Computed values

formula; symmetry; theory; result
MnCo3Ge2; P-3m1, No. 164; r²SCAN, harmonic; "ratio of the lowest phonon gap's upper edge to its lower (1 if there is no gap) by r2SCAN 1; zero-point energy by r2SCAN 37.5 meV per atom; vibrational entropy at 298 K by r2SCAN 168.0 J/(mol K); harmonic heat capacity per volume at 298 K by r2SCAN 3.251 MJ/(m³·K)"
TiOS; I4/m, No. 87; r²SCAN+rVV10, harmonic; "ratio of the lowest phonon gap's upper edge to its lower (1 if there is no gap) by r2SCAN 1; zero-point energy by r2SCAN 56.2 meV per atom; vibrational entropy at 298 K by r2SCAN 63.9 J/(mol K)"
iridium pernitride (IrN2); P2_1/c, No. 14; r²SCAN, harmonic; "ratio of the lowest phonon gap's upper edge to its lower (1 if there is no gap) by r2SCAN 1.66; zero-point energy by r2SCAN 98.4 meV per atom; vibrational entropy at 298 K by r2SCAN 36.6 J/(mol K)"
Zr4Au3; I4/mmm, No. 139; r²SCAN, harmonic; "ratio of the lowest phonon gap's upper edge to its lower (1 if there is no gap) by r2SCAN 1; zero-point energy by r2SCAN 23.3 meV per atom; vibrational entropy at 298 K by r2SCAN 287.7 J/(mol K)"
NbPt6Ga; P4/mmm, No. 123; r²SCAN, harmonic; "ratio of the lowest phonon gap's upper edge to its lower (1 if there is no gap) by r2SCAN 1; zero-point energy by r2SCAN 22.5 meV per atom; vibrational entropy at 298 K by r2SCAN 324.8 J/(mol K)"
La3Se4; I-43d; r²SCAN, harmonic; "ratio of the lowest phonon gap's upper edge to its lower (1 if there is no gap) by r2SCAN 1.08; zero-point energy by r2SCAN 20.4 meV per atom; vibrational entropy at 298 K by r2SCAN 300.3 J/(mol K)"
MnRu2Ga3; P-3m1, No. 164; r²SCAN, harmonic; "ratio of the lowest phonon gap's upper edge to its lower (1 if there is no gap) by r2SCAN 1; zero-point energy by r2SCAN 32.0 meV per atom; vibrational entropy at 298 K by r2SCAN 192.0 J/(mol K)"
KCu3As2; C2/m, No. 12; r²SCAN+rVV10, harmonic; "ratio of the lowest phonon gap's upper edge to its lower (1 if there is no gap) by r2SCAN 1; zero-point energy by r2SCAN 26.6 meV per atom; vibrational entropy at 298 K by r2SCAN 222.0 J/(mol K)"
Pd5InAl2; Cmmm, No. 65; r²SCAN, harmonic; "ratio of the lowest phonon gap's upper edge to its lower (1 if there is no gap) by r2SCAN 1; zero-point energy by r2SCAN 28.8 meV per atom; vibrational entropy at 298 K by r2SCAN 284.0 J/(mol K)"
pyrochlore Y2Ge2O7; Fd-3m; r²SCAN, harmonic; "ratio of the lowest phonon gap's upper edge to its lower (1 if there is no gap) by r2SCAN 1; zero-point energy by r2SCAN 72.1 meV per atom; vibrational entropy at 298 K by r2SCAN 184 J/(mol K)"
SrCa3Al3Si5; P3m1, No. 156; r²SCAN, harmonic; "ratio of the lowest phonon gap's upper edge to its lower (1 if there is no gap) by r2SCAN 1; zero-point energy by r2SCAN 39.9 meV per atom; vibrational entropy at 298 K by r2SCAN 347 J/(mol K)"
rock-salt ScS; Fm-3m; r²SCAN, harmonic; "ratio of the lowest phonon gap's upper edge to its lower (1 if there is no gap) by r2SCAN 1.53; zero-point energy by r2SCAN 41.4 meV per atom; vibrational entropy at 298 K by r2SCAN 53.4 J/(mol K)"
YCo; R-3m, No. 166; r²SCAN+rVV10, harmonic; "ratio of the lowest phonon gap's upper edge to its lower (1 if there is no gap) by r2SCAN 1; zero-point energy by r2SCAN 28.9 meV per atom; vibrational entropy at 298 K by r2SCAN 71.4 J/(mol K)"
CuHg2BSe4; I-4, No. 82; r²SCAN, harmonic; "ratio of the lowest phonon gap's upper edge to its lower (1 if there is no gap) by r2SCAN 1.06; zero-point energy by r2SCAN 32.2 meV per atom; vibrational entropy at 298 K by r2SCAN 314.4 J/(mol K)"
Y2HfO5; Cmcm, No. 63; r²SCAN, harmonic; "ratio of the lowest phonon gap's upper edge to its lower (1 if there is no gap) by r2SCAN 1.02; zero-point energy by r2SCAN 62.1 meV per atom; vibrational entropy at 298 K by r2SCAN 163.2 J/(mol K)"
perovskite sodium antimonate (NaSbO3); -; r²SCAN, harmonic; "ratio of the lowest phonon gap's upper edge to its lower (1 if there is no gap) by r2SCAN 1.17; zero-point energy by r2SCAN 66.2 meV per atom; vibrational entropy at 298 K by r2SCAN 94.0 J/(mol K)"